Q: What does HSE06+SOC give for ThSiS (I4/mmm)?
A: The undoped Seebeck coefficient with scattering by density of states (600 K) is 37 μV/K and the undoped Seebeck coefficient with scattering by density of states (900 K) is 41 μV/K.